Simulation summary

SnSi3O6 (No. 146) (fixed SnGe3O6 cell) was studied in SCAN, where its average electron effective mass equals 1.55 mₑ.
BaIn2B2O7 (Cmcm) (on the lattice of BaGa2B2O7) was studied in DFT (PBEsol), where its average electron effective mass equals 0.41 mₑ.
Within r²SCAN+rVV10, LiTlSr2Br6 (No. 146) is found to have an average electron effective mass of 0.95 mₑ.
SrLa2O4 (No. 227) was studied in HSE06 with spin-orbit coupling where it matters, over all directions, where its average electron effective mass equals 0.49 mₑ.
post-aragonite strontium carbonate was studied in DFT (r2SCAN), where its average electron effective mass equals 2.80 mₑ.
Within DFT (r2SCAN), Rb2ReH9 (P-62m) is found to have an average electron effective mass of 1.90 mₑ.
Hf3TeSe2H3I3 (Cm) was studied in rVV10 (remark: doubtful), where its average electron effective mass equals 0.59 mₑ.
Within DFT (r2SCAN), CsTlIrF6 (P312) is found to have an average electron effective mass of 27.00 mₑ.